First-principles data

CaMn6P4 (space group P-6m2); r²SCAN; principal component of the electric field gradient at the calcium site: -1.33 ×10²¹ V/m²; EFG asymmetry (Ca): 0.04; size of the Ca NMR quadrupolar coupling CQ: 1.31 MHz; highest pure quadrupole resonance frequency of calcium: 0.281 MHz
Ca3MgTe4 (space group Cmmm); r2SCAN+rVV10; compression modulus: 44 GPa
ordered Rb0.8K0.2H (space group R-3m, No. 166), under biaxial strain of -3% in the (0001) plane, other dimensions fixed; r2SCAN+D3(BJ); orientationally averaged electronic relative permittivity εr,∞: 2.683; long-wavelength index of refraction (isotropic average): 1.638; linear birefringence (e-ray index minus o-ray index): 0.003
Ba5PbI4 (space group I4/m); r2SCAN+rVV10; D(EF) with spin-orbit interaction: 0.45 per eV per atom
Y3Zr3CuTe2 (space group P-62m); r²SCAN; μ_0M_s: 0.039 T; spin polarisation at the Fermi level: -9 %
Cd5HgZn2S8 (space group P3m1, No. 156); Stillinger-Weber (force field); c44: 32.76 GPa; Voigt-Reuss-Hill Poisson ratio ν_VRH: 0.277; polycrystalline longitudinal sound velocity: 4.893 km s⁻¹; polycrystalline transverse sound velocity: 2.718 km s⁻¹; Debye temperature (elastic): 314.9 K
Ni3GaTe2 (space group P63/mmc); r2SCAN+rVV10; centre of gravity of the occupied Te 5s states with respect to the Fermi energy: -11.77 eV; tellurium 5p occupation number per atom: 4.2; centre of gravity of the occupied Te 5p states with respect to the Fermi energy: -3.64 eV
Ca2CdBr6 (space group C2/m, No. 12); HSE06; calculated bandgap energy: 4.4 eV
Rb3YI6 (space group R-3, No. 148); r²SCAN; softest optical mode frequency at q = 0 (negative if unstable): 28.84 cm-1; orientationally averaged electronic relative permittivity εr,∞: 2.911; long-wavelength index of refraction (isotropic average): 1.706; linear birefringence (e-ray index minus o-ray index): 0.026
NaCd2ScSe3S (space group Cm); r2SCANh; calculated bandgap energy: 2.7 eV
TiIr2Ga (space group Fm-3m, No. 225); AM05; calculated bandgap energy: 0.0 eV
U3Al2Si3 (space group I4cm, No. 108); r²SCAN; principal component of the electric field gradient at the aluminum site: 1.03 ×10²¹ V/m²; EFG asymmetry (Al): 0.64; size of the Al NMR quadrupolar coupling CQ: 3.64 MHz; highest pure quadrupole resonance frequency of aluminum: 1.02 MHz
K2NaIrO4 (space group I-4); r2SCAN shifted to the HSE06 gap; calculated optical absorption onset relative to Eg: 0.00 eV; direct optical absorption onset E_onset at 10 μm⁻¹: 3.52 eV; direct absorption coefficient at 589 nm: 1.7 per μm; ideal solar cell efficiency η (thickness L = 0.5 μm, direct absorption): 22.2 %
Cs2LiSbBr6 (space group Fm-3m, No. 225); r2SCAN+rVV10; ΔE_hull: 8 meV per atom; crystal binding energy relative to isolated atoms: 2.98 eV per atom; density ρ: 4.38 g cm⁻³; spin-orbit-corrected formation energy per atom: -1.483 eV per atom
Mn2CoAl (space group P4mm, No. 99); r²SCAN; reflectance dip wavelength: 420 nm; dip reflectance: 47 %
yttrium disulfide (YS2) (space group P21/c, No. 14); r²SCAN; splitting of the top two valence bands: 0.00 eV